First-principles data

| crystal | symmetry | functional | result |
|---|---|---|---|
| NaCaMn2(HPO4)2(PO4) | C2/c | r2SCAN+U | volume of the conventional unit cell 946.7 Å³; number of atoms in the cell 84 |
| HfO2 | P42/nmc | PBE | unit cell volume (Z = 2) 68.02 Å³ |
| titanium niobium tin carbide (Ti7Nb8SnC16) | P-1 | r²SCAN | volume of the conventional unit cell 348.8 Å³; number of atoms in the cell 32 |
| La3Si2F | P-4m2 | PBEsol | unit cell volume (6 atoms) 158.2 Å³; volume per atom 26.36 Å³ |